In2Se3-oct/SiH heterobilayer by HSE06 with r²SCAN's spin-orbit shift (remark: unreliable, as it has next to no gap) -> calculated lower sheet's gap 2.91 eV, calculated upper sheet's gap 1.50 eV
Mo0.25W0.75S2 on WTeSe by HSE06 with r²SCAN's spin-orbit shift -> calculated lower sheet's gap 1.493 eV, calculated upper sheet's gap 2.048 eV
GaSe/MoSeS heterobilayer by HSE06 with r²SCAN's spin-orbit shift -> calculated lower sheet's gap 1.938 eV, calculated upper sheet's gap 2.983 eV
HfNI/WS₂ heterobilayer by HSE06 with r²SCAN's spin-orbit shift -> calculated lower sheet's gap 2.04 eV, calculated upper sheet's gap 1.37 eV
MoSTe on MoSeTe by HSE06 with r²SCAN's spin-orbit shift -> calculated lower sheet's gap 1.592 eV, calculated upper sheet's gap 1.490 eV
ZrSe₃/GaS heterobilayer by HSE06 with r²SCAN's spin-orbit shift -> calculated lower sheet's gap 3.297 eV, calculated upper sheet's gap 1.222 eV
In2Se3-oct/MoSi₂N₄ heterobilayer by HSE06 with r²SCAN's spin-orbit shift -> calculated lower sheet's gap 2.40 eV, calculated upper sheet's gap 1.50 eV
phosphorene/In2Se3-oct heterobilayer by HSE06 with r²SCAN's spin-orbit shift (remark: unreliable, as it has next to no gap) -> calculated lower sheet's gap 1.50 eV, calculated upper sheet's gap 1.55 eV
WSSe/ZrSSe heterobilayer by HSE06 with r²SCAN's spin-orbit shift -> calculated lower sheet's gap 1.38 eV, calculated upper sheet's gap 1.90 eV
HfSe₂/WSSe heterobilayer by HSE06 with r²SCAN's spin-orbit shift -> calculated lower sheet's gap 1.90 eV, calculated upper sheet's gap 1.13 eV
CdI2 on PtTeS by HSE06 with r²SCAN's spin-orbit shift -> calculated lower sheet's gap 1.23 eV, calculated upper sheet's gap 3.12 eV
WTeS/PdS₂ heterobilayer by HSE06 with r²SCAN's spin-orbit shift -> calculated lower sheet's gap 2.214 eV, calculated upper sheet's gap 1.649 eV